DFT results

With r²SCAN, we obtain for L10 CoNi (100) (top layer half a layer of Co, then Ni) a tensile surface stress averaged over directions of 2.0 N/m.

Calculations on hexagonal Mn-Ni compound Mn3Ni (10-10) (No. 194) (top layer MnNi, then 2 Mn) with r²SCAN yield a tensile surface stress averaged over directions of -1.1 N/m.

With r²SCAN, we obtain for cubic Ba-Pt-Ga compound BaPtGa (100) (No. 198) (top layer Pt, then BaGa) a tensile surface stress averaged over directions of -0.4 N/m.

With r²SCAN+rVV10, we obtain for β-tin monosulfide (131) (top layer Sn, then S) a tensile surface stress averaged over directions of -0.6 N/m.

Calculations on monoclinic C7H12AgNO3S (100) (No. 5) (top layer H, then C, half a layer of H, Ag, S and H) with r²SCAN+rVV10 yield a tensile surface stress averaged over directions of 0.0 N/m.

Calculations on the (11-22) surface of CdI2-type TiCl2 (P-3m1) (ending in half a plane of Cl over Ti, 2 Cl and Ti) with r²SCAN+U+rVV10 yield a tensile surface stress averaged over directions of 0.0 N/m.

With r²SCAN, we obtain for orthorhombic Er-Pt-Zn compound ErPtZn (100) (No. 62) (top layer Er, then Zn) a tensile surface stress averaged over directions of 1.3 N/m.

With r²SCAN, we obtain for cubic barium samarium rhenium oxide Ba2SmReO6 (111) (No. 225) (top layer half a layer of Sm, then Ba) a tensile surface stress averaged over directions of 1.3 N/m.

With r²SCAN, we obtain for the (10-10) surface of Mg2Pd3Cu (P-3m1) (ending in half a plane of PdCu over MgPd) a tensile surface stress averaged over directions of 1.2 N/m.

With r²SCAN, we obtain for cubic Ho-In compound HoIn3 (110) (No. 221) (top layer half a layer of In, then HoIn) a tensile surface stress averaged over directions of 1.1 N/m.

Calculations on tetragonal Ni-Cu-Al compound Ni2CuAl3 (100) (No. 123) (top layer half a layer of Al, then Ni2Cu) with r²SCAN yield a tensile surface stress averaged over directions of 2.8 N/m.

With r²SCAN, we obtain for cubic W-Mo compound WMo (110) (No. 227) (top layer WMo, then WMo) a tensile surface stress averaged over directions of 3.9 N/m.

With r²SCAN, we obtain for tetragonal tantalum molybdenum nitride TaMoN (101) (No. 129) (top layer Ta, then MoN) a tensile surface stress averaged over directions of 1.7 N/m.

Calculations on hexagonal iron molybdenum nitride FeMoN2 (0001) (No. 194) (top layer half a layer of Fe, then N) with r²SCAN yield a tensile surface stress averaged over directions of 0.4 N/m.

With r²SCAN, we obtain for the (0001) surface of 3R-CaGe2 (R-3m) (ending in half a plane of Ca over Ge) a tensile surface stress averaged over directions of 0.2 N/m.

Calculations on the (201) surface of Ta2Mo2C3 (C2/m) (ending in Mo over C) with r²SCAN yield a tensile surface stress averaged over directions of 2.8 N/m.